Within r2SCAN meta-GGA, MgAg4Au5 [P4/mmm] is found to have an Ag-4d N(E<sub>F</sub>) per eV per Ag atom of 0.043 and an Au-5d N(E<sub>F</sub>) per eV per Au atom of 0.068.
Within r²SCAN+rVV10, BaSrIrGe [R3m, #160] is found to have a free-carrier plasma energy without interband screening of 3.35 eV, a smallest eigenvalue of the unscreened plasma frequency tensor of 1.21 eV, a ħω of the lowest plasmon of 10.82 eV, a solar absorptivity of the opaque material of 50 %, a visible light transmission (VLT) through a 10 nm film of 43 % and a hyperbolic bandwidth of 0.00 eV.